formula & symmetry & functional & average interband ε₂ between 800 and 2500 nm \\
\hline
In3MgY2 & Fmmm & DFT (r2SCAN) & 29 \\
SrPd6Pt6 & Immm & DFT (r2SCAN) & 61 \\
Hf2BaN3 & Immm & DFT (r2SCAN) & 4.9 \\
Zn3AuRhNiZr3 & P-6 & DFT (r2SCAN) & 35 \\